TaVS5 in P2/m, monoclinic was studied in PET-MAD-S 1.6 (machine-learned potential), where its unit cell volume (Z = 2) equals 282.1 Å³. niobium indium carbide in R-3m, rhombohedral was studied in PBEsol, where its unit cell volume (hexagonal axes) equals 186.9 Å³ and its number of formula units Z equals 3. Within GFN1-xTB (tight binding), Ge3Sn in R3m, rhombohedral is found to have a unit cell volume (hexagonal axes) of 314.2 Å³, a number of formula units Z of 3 and a volume per atom of 26.19 Å³. Within r2SCAN, LiSc2Pt2 in P4/mbm, tetragonal is found to have a unit cell volume (10 atoms) of 186.5 Å³. Within PBEsol, Y3PSbAs in C2/m, monoclinic is found to have a unit cell volume of 592.5 Å³ and a number of atoms in the cell of 24. Ca4PBiBrCl in P2/m, monoclinic was studied in MS-B86bl, where its unit cell volume equals 249.4 Å³ and its number of formula units Z equals 1. Ti2SnPtS8 in P3m1, trigonal was studied in r2SCAN+rVV10, where its unit cell volume (Z = 1) equals 243.7 Å³. Within PBEsol, GeCO4 in I-4, tetragonal is found to have a unit cell volume of 132.2 Å³ and a number of formula units Z of 2. Be7EuAu3 in R-3c, rhombohedral was studied in PBE+U, where its unit cell volume (hexagonal axes, Z = 6) equals 959.0 Å³. Within SevenNet-l3i5 (machine-learned potential), ScAlO3 in R-3c is found to have a unit cell volume (hexagonal axes) of 291.0 Å³ and a number of formula units Z of 6. Within MACE-MPA-0 (machine-learned potential), LiRuF6 in R-3 is found to have a unit cell volume (hexagonal axes, 24 atoms) of 345.5 Å³ and a volume per atom of 14.40 Å³. Within r2SCAN, Ti5Mo in Cmmm, orthorhombic is found to have a unit cell volume of 202.9 Å³ and a number of formula units Z of 2. Within r2SCAN+SOC, Pt3Zn in Cmmm, orthorhombic is found to have a unit cell volume of 118.3 Å³, a number of formula units Z of 2 and a volume per atom of 14.79 Å³. Within PBE, zinc-blende gallium(III) antimonide is found to have a unit cell volume of 240.0 Å³, a number of formula units Z of 4 and a volume per atom of 30.00 Å³. ScInSe3 in Cm, monoclinic was studied in PBE, where its unit cell volume (Z = 4) equals 526.6 Å³. Cs2GeI6 in Fm-3m, cubic was studied in r2SCAN+rVV10, where its unit cell volume (36 atoms) equals 1486 Å³. BAlN2 in Pmn21, orthorhombic was studied in PET-MAD-S 1.6 (machine-learned potential), where its unit cell volume equals 63.98 Å³ and its number of atoms in the cell equals 8. simple cubic Ge in Pm-3m was studied in PBE, where its unit cell volume equals 19.93 Å³ and its number of atoms in the cell equals 1. FeCoSi4 in R-3m, rhombohedral was studied in PBEsol, where its unit cell volume (hexagonal axes) equals 228.8 Å³ and its number of atoms in the cell equals 18. Within BLYP, K2NiF4-type distrontium titanate is found to have a unit cell volume (14 atoms) of 200.1 Å³. orthorhombic silicon(IV) sulfide in Ibam, orthorhombic was studied in optB88-vdW, where its unit cell volume equals 292.8 Å³ and its number of formula units Z equals 4. Within MACE-MPA-0 (machine-learned potential), V2O in P-3m1 is found to have a unit cell volume of 40.38 Å³ and a number of atoms in the cell of 3. Within optB88-vdW, K2LuAlO4 in P2/m is found to have a unit cell volume of 108.7 Å³ and a number of atoms in the cell of 8. Rb2Mg2SbBi in P4mm was studied in PET-MAD-S 1.6 (machine-learned potential), where its unit cell volume equals 208.5 Å³ and its number of atoms in the cell equals 6.